Computed values

Q: What does OFR2 give for AlGa₂PAs₂ in P3m1 (ε_biax = -0.75% in the (0001) plane)?
A: The cell volume per atom is 21.4 A^3/atom.

Task: estimate the DFT-HSE06 result for HgGeS in Pmmn.
Answer: calculated energy gap 0.00 eV

Q: What does DFT-r2SCAN give for LaCaON in P4/mmm?
A: The elastic stiffness constant C11 is 213 GPa, the elastic stiffness constant C12 is 74.0 GPa, the elastic stiffness constant C13 is 71.2 GPa, the elastic stiffness constant C33 is 234 GPa, the elastic stiffness constant C44 is 75.3 GPa and the elastic stiffness constant C66 is 63.5 GPa.

Task: estimate the r2SCAN, for its lowest face result for Co₅Fe₄ in I4/mmm.
Answer: E_surf 2.69 J/m² and electron work function 4.90 eV